Simulation summary

Crystal, System, Theory, Remark, Conductivity mass at 300 K (a) [m_e], Conductivity mass at 300 K (c) [m_e]
hexagonal dilithium peroxide, p-type transport, PBEsol on HSE06 bands+SOC, "At their thermal speed the carriers would travel less than 0.5 nm between collisions, so transport in bands, which the calculation assumes, doesn't hold", 4.6, 2.9